Calculations on YNbF6 in R3 with r2SCAN yield a volume of the unit cell (hexagonal axes) of 947.5 Å³, a number of atoms in the cell of 72 and a volume per atom of 13.16 Å³. With HSE06, we obtain for CdIn2Se4 in I4/m a unit cell volume of 422.3 Å³ and a number of atoms in the cell of 14. Calculations on CuH2 in P42/mnm with PET-MAD-S 1.6 (machine-learned potential) yield a unit cell volume of 42.32 Å³ and a number of formula units Z of 2. With PBEsol, we obtain for Ca2AgInSe4 in I-42m a volume of the conventional unit cell of 491.7 Å³ and a number of formula units Z of 2.